Computed values

Formula; Symmetry; Method; Result
LaPd₄Bi; #216; DFT-r2SCAN; "absorptive part of the interband relative permittivity at 3 eV 15; absorptive part of the interband relative permittivity at 5 eV 8.1"
Y₂RhPt₃Si₄; #115; DFT-r2SCAN; "absorptive part of the interband relative permittivity at 0.5 eV 33; absorptive part of the interband relative permittivity at 0.75 eV 20; absorptive part of the interband relative permittivity at 1 eV 21; absorptive part of the interband relative permittivity at 1.25 eV 21; absorptive part of the interband relative permittivity at 1.5 eV 19; absorptive part of the interband relative permittivity at 2 eV 12"
Y₂CuAu; #38; DFT-r2SCAN; "absorptive part of the interband relative permittivity at 3 eV 5.6; absorptive part of the interband relative permittivity at 5 eV 4.4"
Ag5In; Cmmm; DFT-r2SCAN; "absorptive part of the interband relative permittivity at 0.5 eV 79; absorptive part of the interband relative permittivity at 0.75 eV 29; absorptive part of the interband relative permittivity at 1 eV 18; absorptive part of the interband relative permittivity at 1.25 eV 9.7; absorptive part of the interband relative permittivity at 1.5 eV 5.7; absorptive part of the interband relative permittivity at 2 eV 4.0"
CaAuAl₃; #107; DFT-r2SCAN; "absorptive part of the interband relative permittivity at 0.5 eV 34; absorptive part of the interband relative permittivity at 0.75 eV 17; absorptive part of the interband relative permittivity at 1 eV 19; absorptive part of the interband relative permittivity at 1.25 eV 23; absorptive part of the interband relative permittivity at 1.5 eV 19; absorptive part of the interband relative permittivity at 2 eV 25"
Li8Nd7Ge10; Cmmm; DFT-r2SCAN; "absorptive part of the interband relative permittivity at 3 eV 14; absorptive part of the interband relative permittivity at 5 eV 9.2"
AgGa₂Al₉; #123; DFT-r2SCAN; "absorptive part of the interband relative permittivity at 3 eV 5.4; absorptive part of the interband relative permittivity at 5 eV 1.6"
Sc₂Ag; #139; DFT-r2SCAN; "absorptive part of the interband relative permittivity at 3 eV 7.6; absorptive part of the interband relative permittivity at 5 eV 3.9"
Hf₂ZrNi₄P₄; #6; DFT-r2SCAN; "absorptive part of the interband relative permittivity at 0.5 eV 25; absorptive part of the interband relative permittivity at 0.75 eV 29; absorptive part of the interband relative permittivity at 1 eV 33; absorptive part of the interband relative permittivity at 1.25 eV 25; absorptive part of the interband relative permittivity at 1.5 eV 23; absorptive part of the interband relative permittivity at 2 eV 19"
SrNi₃Pd₄O₁₂; #204; r²SCAN+U; "absorptive part of the interband relative permittivity at 0.5 eV 3.1; absorptive part of the interband relative permittivity at 0.75 eV 5.3; absorptive part of the interband relative permittivity at 1 eV 6.5; absorptive part of the interband relative permittivity at 1.25 eV 11; absorptive part of the interband relative permittivity at 1.5 eV 12; absorptive part of the interband relative permittivity at 2 eV 12"
Th₂Al₂C₃; #58; DFT-r2SCAN; "absorptive part of the interband relative permittivity at 0.5 eV 2.1; absorptive part of the interband relative permittivity at 0.75 eV 6.0; absorptive part of the interband relative permittivity at 1 eV 11; absorptive part of the interband relative permittivity at 1.25 eV 9.9; absorptive part of the interband relative permittivity at 1.5 eV 15; absorptive part of the interband relative permittivity at 2 eV 18"
Y4SnGeC; Cmcm; DFT-r2SCAN; "absorptive part of the interband relative permittivity at 3 eV 9.3; absorptive part of the interband relative permittivity at 5 eV 7.4"
BaPdSn₂Ge; #107; DFT-r2SCAN; "absorptive part of the interband relative permittivity at 3 eV 14; absorptive part of the interband relative permittivity at 5 eV 5.6"
LaMgMnGe₂; #119; DFT-r2SCAN; "absorptive part of the interband relative permittivity at 0.5 eV 42; absorptive part of the interband relative permittivity at 0.75 eV 30; absorptive part of the interband relative permittivity at 1 eV 23; absorptive part of the interband relative permittivity at 1.25 eV 19; absorptive part of the interband relative permittivity at 1.5 eV 18; absorptive part of the interband relative permittivity at 2 eV 19"
La₂YAg₂; #127; DFT-r2SCAN; "absorptive part of the interband relative permittivity at 3 eV 6.6; absorptive part of the interband relative permittivity at 5 eV 4.0"
Hf₃In; #221; DFT-r2SCAN; "absorptive part of the interband relative permittivity at 0.5 eV 54; absorptive part of the interband relative permittivity at 0.75 eV 55; absorptive part of the interband relative permittivity at 1 eV 58; absorptive part of the interband relative permittivity at 1.25 eV 42; absorptive part of the interband relative permittivity at 1.5 eV 32; absorptive part of the interband relative permittivity at 2 eV 21"
BaPtGa₄; #51; DFT-r2SCAN; "absorptive part of the interband relative permittivity at 3 eV 16; absorptive part of the interband relative permittivity at 5 eV 6.7"
LaZn; #63; DFT-r2SCAN; "absorptive part of the interband relative permittivity at 3 eV 5.6; absorptive part of the interband relative permittivity at 5 eV 6.0"
YZr₂Cu; #99; DFT-r2SCAN; "absorptive part of the interband relative permittivity at 3 eV 11; absorptive part of the interband relative permittivity at 5 eV 7.4"
Mg₃Rh₂Zn₄; #12; DFT-r2SCAN; "absorptive part of the interband relative permittivity at 0.5 eV 49; absorptive part of the interband relative permittivity at 0.75 eV 45; absorptive part of the interband relative permittivity at 1 eV 29; absorptive part of the interband relative permittivity at 1.25 eV 23; absorptive part of the interband relative permittivity at 1.5 eV 21; absorptive part of the interband relative permittivity at 2 eV 17"
HfNb₃C₄; #221; DFT-r2SCAN; "absorptive part of the interband relative permittivity at 3 eV 9.9; absorptive part of the interband relative permittivity at 5 eV 12"
TmNi₂P₂; #139; DFT-r2SCAN; "absorptive part of the interband relative permittivity at 0.5 eV 12; absorptive part of the interband relative permittivity at 0.75 eV 28; absorptive part of the interband relative permittivity at 1 eV 28; absorptive part of the interband relative permittivity at 1.25 eV 32; absorptive part of the interband relative permittivity at 1.5 eV 19; absorptive part of the interband relative permittivity at 2 eV 12"
Ba2MgZnBi4; I-4m2; r²SCAN+rVV10; "absorptive part of the interband relative permittivity at 0.5 eV 7.6; absorptive part of the interband relative permittivity at 0.75 eV 6.6; absorptive part of the interband relative permittivity at 1 eV 3.6; absorptive part of the interband relative permittivity at 1.25 eV 2.9; absorptive part of the interband relative permittivity at 1.5 eV 3.0; absorptive part of the interband relative permittivity at 2 eV 6.1"
Y₄Mg; #166; DFT-r2SCAN; "absorptive part of the interband relative permittivity at 0.5 eV 49; absorptive part of the interband relative permittivity at 0.75 eV 33; absorptive part of the interband relative permittivity at 1 eV 30; absorptive part of the interband relative permittivity at 1.25 eV 29; absorptive part of the interband relative permittivity at 1.5 eV 23; absorptive part of the interband relative permittivity at 2 eV 18"
TaPt₉Sn₂; #123; DFT-r2SCAN; "absorptive part of the interband relative permittivity at 0.5 eV 24; absorptive part of the interband relative permittivity at 0.75 eV 24; absorptive part of the interband relative permittivity at 1 eV 23; absorptive part of the interband relative permittivity at 1.25 eV 33; absorptive part of the interband relative permittivity at 1.5 eV 29; absorptive part of the interband relative permittivity at 2 eV 35"
Zr₁₀Sn₃Bi₃; #189; DFT-r2SCAN; "absorptive part of the interband relative permittivity at 0.5 eV 57; absorptive part of the interband relative permittivity at 0.75 eV 36; absorptive part of the interband relative permittivity at 1 eV 25; absorptive part of the interband relative permittivity at 1.25 eV 23; absorptive part of the interband relative permittivity at 1.5 eV 26; absorptive part of the interband relative permittivity at 2 eV 18"
SrZn₃Sb₃; #148; r²SCAN+rVV10; "absorptive part of the interband relative permittivity at 0.5 eV 21; absorptive part of the interband relative permittivity at 0.75 eV 17; absorptive part of the interband relative permittivity at 1 eV 13; absorptive part of the interband relative permittivity at 1.25 eV 6.5; absorptive part of the interband relative permittivity at 1.5 eV 3.9; absorptive part of the interband relative permittivity at 2 eV 3.8"
LaYRh2; Amm2; DFT-r2SCAN; "absorptive part of the interband relative permittivity at 3 eV 16; absorptive part of the interband relative permittivity at 5 eV 7.6"
Hf₇B₄C₄; #71; DFT-r2SCAN; "absorptive part of the interband relative permittivity at 0.5 eV 18; absorptive part of the interband relative permittivity at 0.75 eV 18; absorptive part of the interband relative permittivity at 1 eV 20; absorptive part of the interband relative permittivity at 1.25 eV 19; absorptive part of the interband relative permittivity at 1.5 eV 18; absorptive part of the interband relative permittivity at 2 eV 16"
LaRu4Sb12; Im-3; DFT-r2SCAN; "absorptive part of the interband relative permittivity at 0.5 eV 8.8; absorptive part of the interband relative permittivity at 0.75 eV 3.6; absorptive part of the interband relative permittivity at 1 eV 5.7; absorptive part of the interband relative permittivity at 1.25 eV 8.2; absorptive part of the interband relative permittivity at 1.5 eV 19; absorptive part of the interband relative permittivity at 2 eV 24"
Ba₂Pd₅Ge₄; #69; DFT-r2SCAN; "absorptive part of the interband relative permittivity at 3 eV 6.8; absorptive part of the interband relative permittivity at 5 eV 6.4"
Ru₅Rh₃; #25; DFT-r2SCAN; "absorptive part of the interband relative permittivity at 3 eV 31; absorptive part of the interband relative permittivity at 5 eV 7.2"